Simulation summary

compound & symmetry & method & result \\
\hline
NaNbTe₂ & P6̄m2, hexagonal & LAK & unit cell volume (4 atoms) 106.8 Å³ \\
TaAu2 & Immm & PET-OMat-S (machine-learned potential) & unit-cell volume (6 atoms) 104.8 Å³; volume per atom 17.46 Å³ \\
MgZnTe2 & R-3m & DFT-PBEsol & cell volume V (hexagonal axes) 292.0 Å³; number of atoms in the cell 12 \\
Ti$_4$TaN$_4$ & I4/m & DFT-PBEsol & unit cell volume (18 atoms) 187.9 Å³ \\
CaAl2O4 & R3m & DFT-r2SCAN & cell volume (hexagonal axes, Z = 9) 1197 Å³ \\
RbSrMg$_4$ & F$\bar{4}$3m & DFT (LDA) & unit cell volume 744.3 Å³; number of formula units Z 4 \\
V$_3$Pt$_5$ & P4/mmm & vdW-DF3-opt1 & unit cell volume 113.7 Å³; number of formula units Z 1 \\
Sc$_6$Ru$_4$Ir & Imm2 & DFT-PBEsol & unit-cell volume (Z = 2) 379.3 Å³; volume per atom 17.24 Å³ \\
ScWMn & Imma & DFT-r2SCAN & cell volume (Z = 4) 202.4 Å³; volume per atom 16.87 Å³ \\
In$_2$Al$_5$P$_3$Sb$_4$ & R3m & r2SCAN+D3(BJ) & cell volume V (hexagonal axes, Z = 3) 1115 Å³ \\
TaW$_2$Ti$_4$Cu$_2$ & C2/m & MACE-MPA-0 (machine-learned potential) & volume of the conventional unit cell 280.2 Å³; number of atoms in the cell 18 \\
Ta$_8$Rh & I4/mmm & HSE12s & volume of the unit cell (18 atoms) 313.7 Å³ \\